Computed values

We ran r²SCAN on GdCrOSe₂ [C2/m] and found that its gadolinium 5d occupation number per atom is 1.3, its centroid of the occupied Gd 5d PDOS (E_F = 0) is -4.36 eV, its gadolinium 4f occupation number per atom is 7.1, its centroid of the occupied Gd 4f PDOS (E_F = 0) is -5.50 eV, its chromium 3d occupation number per atom is 4.5 and its centroid of the occupied Cr 3d PDOS (E_F = 0) is -2.91 eV. When MoRh₄Pt₇ [P-1] is calculated with r²SCAN, the molybdenum 4d occupation number per atom is 5.1, the centroid of the occupied Mo 4d PDOS (E_F = 0) is -3.48 eV, the rhodium 4d occupation number per atom is 8.2, the centroid of the occupied Rh 4d PDOS (E_F = 0) is -2.79 eV, the platinum 5d occupation number per atom is 8.9 and the centroid of the occupied Pt 5d PDOS (E_F = 0) is -3.85 eV. We ran r²SCAN on La₂ZrIr₄Ge₃ [P-4m2] and found that its iridium 5d occupation number per atom is 8.0, its centroid of the occupied Ir 5d PDOS (E_F = 0) is -3.01 eV, its germanium 4s occupation number per atom is 1.4, its centroid of the occupied Ge 4s PDOS (E_F = 0) is -9.52 eV, its germanium 4p occupation number per atom is 2.8 and its centroid of the occupied Ge 4p PDOS (E_F = 0) is -3.87 eV. When SOF2 [P21/c] is calculated with r²SCAN+rVV10, the sulfur 3p occupation number per atom is 2.0, the mean energy of the filled sulfur 3p states measured from the valence band edge is -5.00 eV, the oxygen 2p occupation number per atom is 4.7, the mean energy of the filled oxygen 2p states measured from the valence band edge is -2.57 eV, the fluorine 2p occupation number per atom is 5.4 and the mean energy of the filled fluorine 2p states measured from the valence band edge is -4.31 eV. We ran r²SCAN on NbCoNiZn [F-43m] and found that its zinc 3d occupation number per atom is 9.9 and its centroid of the occupied Zn 3d PDOS (E_F = 0) is -7.27 eV. When CsNa₄Hg₃F₁₂ [Im-3] is calculated with r²SCAN, the cesium 5p occupation number per atom is 5.9, the centroid of the occupied Cs 5p PDOS (E_F = 0) is -5.55 eV, the mercury 5d occupation number per atom is 9.7, the centroid of the occupied Hg 5d PDOS (E_F = 0) is -4.86 eV, the fluorine 2p occupation number per atom is 5.7 and the centroid of the occupied F 2p PDOS (E_F = 0) is -2.48 eV. When MnPaGe₂O₈ [I-4m2] is calculated with r²SCAN+U, the germanium 4s occupation number per atom is 0.6, the centroid of the occupied Ge 4s PDOS (E_F = 0) is -7.00 eV, the germanium 4p occupation number per atom is 0.9, the centroid of the occupied Ge 4p PDOS (E_F = 0) is -3.89 eV, the oxygen 2p occupation number per atom is 4.9 and the centroid of the occupied O 2p PDOS (E_F = 0) is -2.22 eV. We ran r²SCAN on RbMn₄S₈ [R-3m] and found that its rubidium 4p occupation number per atom is 6.0, its centroid of the occupied Rb 4p PDOS (E_F = 0) is -11.52 eV, its manganese 3d occupation number per atom is 5.3, its centroid of the occupied Mn 3d PDOS (E_F = 0) is -3.92 eV, its sulfur 3p occupation number per atom is 4.7 and its centroid of the occupied S 3p PDOS (E_F = 0) is -3.60 eV. When Pb3Zn3WO6(PO4)2 [P321] is calculated with r²SCAN, the tungsten 5d occupation number per atom is 3.0, the mean energy of the filled tungsten 5d states measured from the valence band edge is -3.99 eV, the phosphorus 3p occupation number per atom is 1.0, the mean energy of the filled phosphorus 3p states measured from the valence band edge is -5.12 eV, the oxygen 2p occupation number per atom is 5.1 and the mean energy of the filled oxygen 2p states measured from the valence band edge is -2.64 eV. We ran r²SCAN+rVV10 on Cs₂Se₃ [Cmc2₁] and found that its cesium 5p occupation number per atom is 6.0, its mean energy of the filled cesium 5p states measured from the valence band edge is -8.32 eV, its selenium 4p occupation number per atom is 4.6 and its mean energy of the filled selenium 4p states measured from the valence band edge is -2.15 eV. We ran r²SCAN on Gd₃Ru₄Si₁₂ [Cmce] and found that its gadolinium 5d occupation number per atom is 2.3, its centroid of the occupied Gd 5d PDOS (E_F = 0) is -3.71 eV, its gadolinium 4f occupation number per atom is 7.1, its centroid of the occupied Gd 4f PDOS (E_F = 0) is -5.43 eV, its ruthenium 4d occupation number per atom is 7.6 and its centroid of the occupied Ru 4d PDOS (E_F = 0) is -3.20 eV. We ran r²SCAN+U on CoPO₄ [Cmcm] and found that its cobalt 3d occupation number per atom is 6.8, its mean energy of the filled cobalt 3d states measured from the valence band edge is -4.78 eV, its phosphorus 3p occupation number per atom is 1.0, its mean energy of the filled phosphorus 3p states measured from the valence band edge is -5.34 eV, its oxygen 2p occupation number per atom is 5.0 and its mean energy of the filled oxygen 2p states measured from the valence band edge is -3.16 eV.